First-principles data

compound, symmetry, method, anisotropy field Ba [T], hardness parameter κ, upper bound on (BH)_max [kJ/m³], spin magnetization [T]
NiRh6Pt5, Immm, r²SCAN+SOC, 11, 3.93, 23, 0.34
Ni3RuIr3, P6_3/m, r²SCAN+SOC, 14, 5.09, 15, 0.27